Calculated properties

Experimentally, Si (Fd-3m) has an electron mobility of 1350 cm²/(V s) (300 K, bulk). Experimentally, Si (cubic, Fd-3m) has a hole mobility of 480 cm²/(V s) (300 K). PBEsol on HSE06 bands with spin–orbit coupling gives monoclinic silicon in C2/m, #12 an electron mobility at 300 K (mean over directions) of 1504 cm²/(V s), an electron mobility at 300 K (in the strained plane, on average) of 1927 cm²/(V s), an electron mobility at 300 K (normal to the strained plane) of 657.9 cm²/(V s), a hole mobility at 300 K (mean over directions) of 2630 cm²/(V s), a hole mobility at 300 K (in the strained plane, on average) of 2166 cm²/(V s) and a hole mobility at 300 K (normal to the strained plane) of 3557 cm²/(V s).

PBEsol on HSE06 bands with spin–orbit coupling gives tetragonal CdLiCsS$_2$ in I$\bar{4}$m2, #119 an electron mobility at 300 K (mean over directions) of 91.07 cm²/(V s), an electron mobility at 300 K (in the basal plane) of 97.48 cm²/(V s) and an electron mobility at 300 K (along c) of 78.24 cm²/(V s).

PBEsol on HSE06 bands with spin–orbit coupling gives HfSnS4 in P3m1 (-1.5% biaxial strain in the (0001) plane) an electron mobility at 300 K (mean over directions) of 27.70 cm²/(V s), an electron mobility at 300 K (in the strained plane, on average) of 40.20 cm²/(V s), an electron mobility at 300 K (normal to the strained plane) of 2.695 cm²/(V s), a hole mobility at 300 K (mean over directions) of 49.53 cm²/(V s) and a hole mobility at 300 K (in the strained plane, on average) of 74.18 cm²/(V s).

PBEsol on HSE06 bands with spin–orbit coupling gives tetragonal GaAuS$_2$ in P4$_2$/m, #84 an electron mobility at 300 K (mean over directions) of 12.32 cm²/(V s), an electron mobility at 300 K (in the basal plane) of 14.17 cm²/(V s), an electron mobility at 300 K (along c) of 8.625 cm²/(V s), a hole mobility at 300 K (mean over directions) of 27.35 cm²/(V s), a hole mobility at 300 K (in the basal plane) of 26.86 cm²/(V s) and a hole mobility at 300 K (along c) of 28.33 cm²/(V s).

PBEsol on HSE06 bands with spin–orbit coupling gives ZnGeS₂ in No. 156 an electron mobility at 300 K (mean over directions) of 67.95 cm²/(V s), an electron mobility at 300 K (in the basal plane) of 95.65 cm²/(V s), an electron mobility at 300 K (along c) of 12.54 cm²/(V s), a hole mobility at 300 K (mean over directions) of 21.58 cm²/(V s), a hole mobility at 300 K (in the basal plane) of 18.27 cm²/(V s) and a hole mobility at 300 K (along c) of 28.20 cm²/(V s).

PBEsol on HSE06 bands with spin–orbit coupling predicts that zinc-blende beryllia (under biaxial strain of +1% in the (110) plane) has an electron mobility at 300 K (mean over directions) of 794.7 cm²/(V s), an electron mobility at 300 K (in the strained plane, on average) of 822.7 cm²/(V s) and an electron mobility at 300 K (normal to the strained plane) of 738.7 cm²/(V s).

PBEsol on HSE06 bands with spin–orbit coupling gives 1T-hafnium disulphide (shear strain of +3.6% between the [1$\bar{1}$00] and [11$\bar{2}$0] directions) an electron mobility at 300 K (mean over directions) of 35.06 cm²/(V s) and a hole mobility at 300 K (mean over directions) of 22.16 cm²/(V s).

PBEsol on HSE06 bands with spin–orbit coupling predicts that rhombohedral GaBP$_2$ in R3m, #160 (under biaxial strain of +0.5% in the (10$\bar{1}$0) plane) has an electron mobility at 300 K (mean over directions) of 514.1 cm²/(V s), an electron mobility at 300 K (in the strained plane, on average) of 566.5 cm²/(V s), an electron mobility at 300 K (normal to the strained plane) of 409.3 cm²/(V s), a hole mobility at 300 K (mean over directions) of 612.1 cm²/(V s) and a hole mobility at 300 K (in the strained plane, on average) of 377.6 cm²/(V s).